C₁₄H₁₆Cl₂N₂O₆ [P1̄, triclinic] by r2SCAN+D3(BJ)-ATM -> volume of the unit cell 381.0 Å³, number of formula units Z 1
SnRhSc [P6̄2m, hexagonal] by DFT (r2SCAN) -> cell volume V 167.8 Å³, number of atoms in the cell 9
V₅TiB₂ [Pmmn, orthorhombic] by DFT-PBE -> cell volume V (16 atoms) 187.5 Å³
hcp Cd by r2SCAN+D3 -> unit-cell volume (2 atoms) 42.64 Å³